First-principles data

IrGe [Pnma, No. 62] by r2SCAN -> volume of the conventional unit cell (8 atoms) 125.2 Å³
Ir8Cu2Al5Ga [Amm2, No. 38] by HSE06 -> cell volume V 423.7 Å³, number of atoms in the cell 32
Pb4TeSe3 [C2/m, No. 12] by r2SCAN -> volume of the unit cell 993.6 Å³, number of atoms in the cell 32
K2Ag2SrCl6 [C2/m, No. 12] by r²SCAN+rVV10 -> unit cell volume 643.1 Å³, number of formula units Z 2
SrSbAsO6 [P312] by PET-OMAD-S+D3(BJ) (machine-learned potential) -> unit cell volume (Z = 1) 120.0 Å³
In5Al2As5Sb2 [R3m, No. 160] by PET-OMat-S (machine-learned potential) -> unit cell volume (hexagonal axes, Z = 3) 1248 Å³, volume per atom 29.71 Å³
La7Rh5 [Cm, No. 8] by r2SCAN -> cell volume 661.4 Å³, number of atoms in the cell 24
Lu2Ni6B [Fm-3m, No. 225] by PBE -> volume of the conventional unit cell 466.6 Å³, number of formula units Z 4, volume per atom 12.96 Å³
K2SrBr3Cl [P-4, No. 81] by r2SCAN -> conventional cell volume 1768 Å³, number of atoms in the cell 56
SrSnS3 [Amm2] by revPBE -> cell volume (Z = 2) 262.3 Å³, volume per atom 26.23 Å³
aluminum orthotantalate [I4_1md, No. 109] by r2SCAN -> volume of the conventional unit cell (Z = 4) 247.4 Å³, volume per atom 10.31 Å³
W5Cr [P4/mmm, No. 123] by r²SCAN+rVV10 -> conventional cell volume 90.59 Å³, number of atoms in the cell 6